Task: estimate the DFT-r2SCAN result for NiPd<sub>12</sub>Cu<sub>3</sub> [P4/mmm, tetragonal].
Answer: magnetic moment on the nickel atom 1.10 μ_B

Task: estimate the DFT-r2SCAN result for Hf<sub>2</sub>TaFe [P4/mmm, tetragonal].
Answer: magnetic moment on the hafnium atom -0.15 μ_B, magnetic moment on the tantalum atom -0.05 μ_B and magnetic moment on the iron atom 1.25 μ_B